At the r²SCAN level, tetragonal magnesium tantalate [P42/mnm, No. 136] shows a Ta NQCC (absolute value) of 801 MHz and a highest ν_NQR(Ta) of 154 MHz.